LiYGa₄ [P-6m2], positive charge carriers (holes) by HSE06 with spin–orbit coupling -> Seebeck coefficient at 900 K (doping 1e+18 per cm³) -33 μV/K, Seebeck coefficient at 900 K (doping 1e+19 per cm³) -32 μV/K, Seebeck coefficient at 900 K (doping 1e+20 per cm³) -25 μV/K, Seebeck coefficient at 900 K (doping 1e+21 per cm³) 40 μV/K
zircon LuVO₄, conduction electrons by HSE06 with spin–orbit coupling -> Seebeck coefficient at 900 K (doping 1e+18 per cm³) -656 μV/K, Seebeck coefficient at 900 K (doping 1e+19 per cm³) -458 μV/K, Seebeck coefficient at 900 K (doping 1e+20 per cm³) -264 μV/K, Seebeck coefficient at 900 K (doping 1e+21 per cm³) -100 μV/K
HfTiO4 [I-4m2], holes by HSE06 with spin–orbit coupling -> Seebeck coefficient at 900 K (doping 1e+18 per cm³) 830 μV/K, Seebeck coefficient at 900 K (doping 1e+19 per cm³) 632 μV/K, Seebeck coefficient at 900 K (doping 1e+20 per cm³) 434 μV/K, Seebeck coefficient at 900 K (doping 1e+21 per cm³) 243 μV/K
La₂PtO₄ [Cmce], positive charge carriers (holes) by r2SCAN with spin–orbit coupling (remark: The undoped crystal's own electrons and holes change the coefficient by 10 μV/K or more up to 10¹⁸ per cm³ at 600 K and up to 10²⁰ at 900 K, and the second set's often at heavier doping and lower temperature too. Those values, of which some even have their sign reversed, hang on the gap, and on giving electrons and holes the same relaxation time. r2SCAN usually makes a gap too narrow. HSE06 gives these bands a gap of 1.76 eV) -> Seebeck coefficient at 900 K (doping 1e+18 per cm³) -106 μV/K, Seebeck coefficient at 900 K (doping 1e+19 per cm³) 122 μV/K, Seebeck coefficient at 900 K (doping 1e+20 per cm³) 431 μV/K, Seebeck coefficient at 900 K (doping 1e+21 per cm³) 250 μV/K
PtAu₂F₆ [P2₁/c], conduction electrons by r2SCAN with spin–orbit coupling (remark: The undoped crystal's own electrons and holes change the coefficient by 10 μV/K or more up to 10¹⁹ per cm³ at 600 K and up to 10²⁰ at 900 K, and the second set's often at heavier doping and lower temperature too. Those values, of which some even have their sign reversed, hang on the gap, and on giving electrons and holes the same relaxation time. r2SCAN usually makes a gap too narrow. HSE06 gives these bands a gap of 1.52 eV) -> Seebeck coefficient at 900 K (doping 1e+18 per cm³) 30 μV/K, Seebeck coefficient at 900 K (doping 1e+19 per cm³) -81 μV/K, Seebeck coefficient at 900 K (doping 1e+20 per cm³) -345 μV/K, Seebeck coefficient at 900 K (doping 1e+21 per cm³) -186 μV/K
Ca₃MoO₆ [P2₁/c], conduction electrons by HSE06 with spin–orbit coupling -> Seebeck coefficient at 900 K (doping 1e+18 per cm³) -768 μV/K, Seebeck coefficient at 900 K (doping 1e+19 per cm³) -570 μV/K, Seebeck coefficient at 900 K (doping 1e+20 per cm³) -373 μV/K, Seebeck coefficient at 900 K (doping 1e+21 per cm³) -187 μV/K
Ca₂NH [Fd-3m], positive charge carriers (holes) by r2SCAN with spin–orbit coupling (remark: The holes are so heavy that they may hop rather than move in bands, which the calculation assumes) -> Seebeck coefficient at 900 K (doping 1e+18 per cm³) 903 μV/K, Seebeck coefficient at 900 K (doping 1e+19 per cm³) 705 μV/K, Seebeck coefficient at 900 K (doping 1e+20 per cm³) 507 μV/K, Seebeck coefficient at 900 K (doping 1e+21 per cm³) 311 μV/K
TiAl3-type TaGa₃, positive charge carriers (holes) by r2SCAN with spin–orbit coupling (remark: The undoped crystal's own electrons and holes change the coefficient by 10 μV/K or more up to 10²¹ per cm³ at 300 K, up to 10²¹ at 600 K and up to 10²¹ at 900 K, and the second set's often at heavier doping and lower temperature too. Those values, of which some even have their sign reversed, hang on the overlap, and on giving electrons and holes the same relaxation time. HSE06 gives these bands no gap) -> Seebeck coefficient at 900 K (doping 1e+18 per cm³) -30 μV/K, Seebeck coefficient at 900 K (doping 1e+19 per cm³) -30 μV/K, Seebeck coefficient at 900 K (doping 1e+20 per cm³) -26 μV/K, Seebeck coefficient at 900 K (doping 1e+21 per cm³) 15 μV/K
WTeO₆ [R-3], positive charge carriers (holes) by r2SCAN with spin–orbit coupling -> Seebeck coefficient at 900 K (doping 1e+18 per cm³) 852 μV/K, Seebeck coefficient at 900 K (doping 1e+19 per cm³) 654 μV/K, Seebeck coefficient at 900 K (doping 1e+20 per cm³) 456 μV/K, Seebeck coefficient at 900 K (doping 1e+21 per cm³) 259 μV/K
Hg₃BeS₄ [I-42m], positive charge carriers (holes) by r2SCAN with spin–orbit coupling (remark: The undoped crystal's own electrons and holes change the coefficient by 10 μV/K or more up to 10¹⁸ per cm³ at 900 K, and the second set's often at heavier doping and lower temperature too. Those values hang on the gap, and on giving electrons and holes the same relaxation time. r2SCAN usually makes a gap too narrow. HSE06 gives these bands a gap of 1.38 eV) -> Seebeck coefficient at 900 K (doping 1e+18 per cm³) 251 μV/K, Seebeck coefficient at 900 K (doping 1e+19 per cm³) 547 μV/K, Seebeck coefficient at 900 K (doping 1e+20 per cm³) 361 μV/K, Seebeck coefficient at 900 K (doping 1e+21 per cm³) 179 μV/K
rhombohedral BaTiO₃, positive charge carriers (holes) by r2SCAN with spin–orbit coupling -> Seebeck coefficient at 900 K (doping 1e+18 per cm³) 859 μV/K, Seebeck coefficient at 900 K (doping 1e+19 per cm³) 660 μV/K, Seebeck coefficient at 900 K (doping 1e+20 per cm³) 462 μV/K, Seebeck coefficient at 900 K (doping 1e+21 per cm³) 265 μV/K
Zr₂FePtSb₂ [I-42d], positive charge carriers (holes) by HSE06 with spin–orbit coupling -> Seebeck coefficient at 900 K (doping 1e+18 per cm³) 804 μV/K, Seebeck coefficient at 900 K (doping 1e+19 per cm³) 610 μV/K, Seebeck coefficient at 900 K (doping 1e+20 per cm³) 412 μV/K, Seebeck coefficient at 900 K (doping 1e+21 per cm³) 218 μV/K
TlCu₃Se₂ [C2/m], positive charge carriers (holes) by HSE06 with spin–orbit coupling -> Seebeck coefficient at 900 K (doping 1e+18 per cm³) -54 μV/K, Seebeck coefficient at 900 K (doping 1e+19 per cm³) 344 μV/K, Seebeck coefficient at 900 K (doping 1e+20 per cm³) 269 μV/K, Seebeck coefficient at 900 K (doping 1e+21 per cm³) 110 μV/K
YAuGe [P6₃mc], conduction electrons by r2SCAN with spin–orbit coupling (remark: The undoped crystal's own electrons and holes change the coefficient by 10 μV/K or more up to 10²¹ per cm³ at 300 K, up to 10²¹ at 600 K and up to 10²¹ at 900 K, and the second set's often at heavier doping and lower temperature too. Those values hang on the overlap, and on giving electrons and holes the same relaxation time. r2SCAN can close a real gap. HSE06 gives these bands no gap) -> Seebeck coefficient at 900 K (doping 1e+18 per cm³) -5 μV/K, Seebeck coefficient at 900 K (doping 1e+19 per cm³) -6 μV/K, Seebeck coefficient at 900 K (doping 1e+20 per cm³) -15 μV/K, Seebeck coefficient at 900 K (doping 1e+21 per cm³) -74 μV/K
Zn(N3)2 [P21/c], holes by r2SCAN with spin–orbit coupling -> Seebeck coefficient at 900 K (doping 1e+18 per cm³) 798 μV/K, Seebeck coefficient at 900 K (doping 1e+19 per cm³) 600 μV/K, Seebeck coefficient at 900 K (doping 1e+20 per cm³) 401 μV/K, Seebeck coefficient at 900 K (doping 1e+21 per cm³) 207 μV/K
cubic double perovskite Ba₂BiTaO₆, positive charge carriers (holes) by r2SCAN with spin–orbit coupling -> Seebeck coefficient at 900 K (doping 1e+18 per cm³) 640 μV/K, Seebeck coefficient at 900 K (doping 1e+19 per cm³) 442 μV/K, Seebeck coefficient at 900 K (doping 1e+20 per cm³) 252 μV/K, Seebeck coefficient at 900 K (doping 1e+21 per cm³) 106 μV/K